Ga5RuCo4 (space group P4/mmm, no. 123) by r2SCAN → DOS at the Fermi level 0.26 per eV per atom
CaPd2Al (space group P63/mmc) by r2SCAN → per-atom electron population of the occupied Pd(4d) states 9.5, mean energy of the filled palladium 4d states measured from the Fermi level -3.27 eV, per-atom electron population of the occupied Al(3p) states 2.2, mean energy of the filled aluminum 3p states measured from the Fermi level -3.00 eV
CeP7 (space group P21/c) by r2SCAN → energy above the hull (EAH) 0.0 meV atom⁻¹, E_coh per atom 3.95 eV per atom, density ρ 3.66 g/cm3
NiSn2F6 (space group P-3, no. 147), (10-10)-oriented surface, film 5.1 angstroms in thickness by r2SCAN+rVV10 (remark: doubtful: it includes the strain energy of another functional's geometry) → γ_surf 0.29 J/m2
Sc4MgCaS8 (space group R3m, no. 160) by r2SCAN (remark: without LO-TO splitting) → ω_max(Γ) 376 cm⁻¹
CdC2O4·3H2O (space group P-1, no. 2), n-type carriers by r2SCAN+SOC (remark: The electrons are so heavy that they may hop rather than move in bands, which the calculation assumes) → absolute Seebeck coefficient S(T = 900 K) at doping level N = 1e+18 cm⁻³ -805 uV/K, absolute Seebeck coefficient S(T = 900 K) at doping level N = 1e+19 cm⁻³ -607 uV/K, absolute Seebeck coefficient S(T = 900 K) at doping level N = 1e+20 cm⁻³ -408 uV/K, absolute Seebeck coefficient S(T = 900 K) at doping level N = 1e+21 cm⁻³ -206 uV/K
GeTaP3O12 (space group R3c, no. 161) by r2SCAN shifted to the HSE06 gap → direct absorption onset at α = 1 μm⁻¹ 5.74 eV, theoretical E_onset − E_g 0.14 eV, direct absorption onset at α = 10 μm⁻¹ 6.02 eV, α_direct at λ = 589 nm 0.00 per μm, maximum theoretical PV efficiency for a 0.5-micrometer-thick absorber (direct absorption only) 0.0 %
UCl3·6H2O (space group P2/c, no. 13) by r2SCAN+rVV10 → bulk modulus K 26 GPa
B2PAs (space group Pmc21), -1.2% biaxial strain in the (001) plane by PBEsol → average volume per atom 12.2 Å³/atom
Pt3PdLa2Si4 (space group P-4m2, no. 115) by r2SCAN → average volume per atom 18.3 Å³/atom
CeNa8Si6O18 (space group R-3m, no. 166) by r2SCAN → energy above the hull (EAH) 12 meV atom⁻¹, E_coh per atom 5.52 eV per atom, density ρ 3.07 g/cm3
AgIO4 (space group I41/a) by r2SCAN → energy separation between the two highest valence bands 0.06 eV
AgSbSe (space group P2_1/c, no. 14), (001)-oriented surface by r2SCAN → E_vac − E_VBM 4.76 eV
C13H14N2O (space group P-1, no. 2) by r2SCAN+rVV10 → electron effective mass m* 3.50 m₀
TlF (space group P4/nmm, no. 129) by r2SCAN+rVV10 → elastic constant C11 44.8 GPa, elastic constant C12 24.0 GPa, elastic constant C13 14.0 GPa, elastic constant C33 33.4 GPa, elastic constant C44 9.4 GPa, elastic constant C66 21.8 GPa
face-centered cubic Pd by EAM (force field) → bulk modulus K 195 GPa [expt.: bulk modulus = 180 GPa (fcc)]
F-43m GaSb(110) on R-3c LaAlO3(11-20) by r2SCAN+rVV10 with HSE06 band edges → hole barrier from the film into the substrate 3.86 eV, electron barrier from the substrate into the film -0.767 eV
GaMn3Li2O8 (space group C2/m, no. 12) by r2SCAN+U → per-atom electron population of the occupied O(2p) states 5.0, occupied O 2p band centre relative to the VBM -4.03 eV
Sr2NaCsCl6 (space group R3, no. 146) by HSE06 → theoretical VBM–CBM gap 6.44 eV
FeCrNb2 (space group P4/mmm, no. 123) by r2SCAN → modulus of the chromium nuclear quadrupole coupling e²Qq/h 7.14 MHz, frequency of the uppermost Cr NQR line 3.57 MHz, main component V_zz of the EFG tensor at Fe 0.62 ×10²¹ V/m², asymmetry parameter η of the Fe EFG tensor 0.00
TiPbO2 (space group P2/c, no. 13) by r2SCAN+U+rVV10 → magnetic moment 0.00 μ_B/atom
CuAu-ordered InCuS2 by r2SCAN → average high-frequency dielectric constant ε_∞ 9.06 [expt.: InCuS2 (I-42d): electronic permittivity = 6.3 (298 K, from refractive index squared)]
CaPdC2O6 (space group R-3, no. 148) by r2SCAN → one-dimensional r.m.s. amplitude of vibration of calcium atoms at 0 K 0.049 angstrom, one-dimensional r.m.s. amplitude of vibration of palladium atoms at 0 K 0.036 angstrom, one-dimensional r.m.s. amplitude of vibration of carbon atoms at 0 K 0.052 angstrom, one-dimensional r.m.s. amplitude of vibration of oxygen atoms at 0 K 0.062 angstrom
2H-AlN by r2SCANh → ΔE_f -1.66 eV per atom [expt.: formation enthalpy = -318 kJ/mol (298.15 K)]